Calculated properties

Na<sub>3</sub>Y<sub>3</sub>(BO<sub>3</sub>)<sub>4</sub> (#186) by r²SCAN => first-neighbor distance r(B–O) 1.37 Å, first-neighbor distance r(Y–O) 2.27 Å, first-neighbor distance r(Na–O) 2.39 Å
TlTbSe<sub>2</sub> (#166) by HSE06 => intrinsic carrier concentration n<sub>i</sub> at T = 900 K 1.9e+15 cm⁻³
SrLa<sub>3</sub>Ni<sub>8</sub> (#160) by r²SCAN => mean Bader charge on strontium atoms 1.14 e, mean Bader charge on lanthanum atoms 1.14 e, mean Bader charge on nickel atoms -0.57 e
Ba<sub>4</sub>Bi<sub>5</sub>As<sub>2</sub> (#10) by r²SCAN+rVV10 => barium 5p occupation number per atom 6.0, occupied Ba 5p band center relative to the Fermi level -13.90 eV, bismuth 6s occupation number per atom 1.9, occupied Bi 6s band center relative to the Fermi level -10.56 eV, bismuth 6p occupation number per atom 3.8, occupied Bi 6p band center relative to the Fermi level -2.10 eV
Ca<sub>2</sub>In<sub>2</sub>O<sub>5</sub> (#62) by r²SCAN => indium 5s occupation number per atom 0.6, In 5s-band center vs. VBM (occupied states) -5.00 eV, indium 5p occupation number per atom 0.8, In 5p-band center vs. VBM (occupied states) -3.00 eV, oxygen 2p occupation number per atom 5.1, O 2p-band center vs. VBM (occupied states) -1.97 eV
Y<sub>2</sub>W<sub>2</sub>C<sub>3</sub> (#12) by r²SCAN => Im ε<sub>inter</sub> at ħω = 0.5 eV 32, Im ε<sub>inter</sub> at ħω = 0.75 eV 29, Im ε<sub>inter</sub> at ħω = 1 eV 24, Im ε<sub>inter</sub> at ħω = 1.25 eV 22, Im ε<sub>inter</sub> at ħω = 1.5 eV 18, Im ε<sub>inter</sub> at ħω = 2 eV 15
CsYPtTe<sub>3</sub> (#11) by r²SCAN+rVV10 => Fermi-level DOS including spin-orbit effects 0.05 per eV per atom
NaLu(CO<sub>3</sub>)<sub>2</sub> (#15) by r²SCAN => oxygen 2p occupation number per atom 4.8, O 2p-band center vs. VBM (occupied states) -3.11 eV
Sc<sub>4</sub>PdPt<sub>3</sub>Zn<sub>2</sub> (#8) by PBEsol => mean density of states in a window of roughly ±0.4 eV centred on E<sub>F</sub> 0.638 states/eV per atom, Voigt–Reuss–Hill shear modulus 44.65 GPa, E<sub>VRH</sub> 120.5 GPa, highest Gamma-point phonon wavenumber of the calculated cell 271.1 cm⁻¹, mixing energy relative to Sc<sub>2</sub>Pd<sub>2</sub>Zn and Sc<sub>2</sub>Pt<sub>2</sub>Zn in the Immm structure -3.94 meV atom⁻¹, isotropic Poisson ratio (VRH) 0.349
MgHgS<sub>2</sub> (#160) by HSE06 + spin-orbit coupling => 900 K conductivity-to-relaxation-time ratio (undoped) 0.00021 ×10¹⁸ per Ω m s
Y2C electride (R-3m) by PET-OMat-S (machine-learned potential) (remark: without LO-TO splitting) => ω<sub>max</sub>(Γ) 375 cm⁻¹
La<sub>5</sub>Sb<sub>4</sub>Te (#71) by r²SCAN+rVV10 => heat of formation -1.62 eV/atom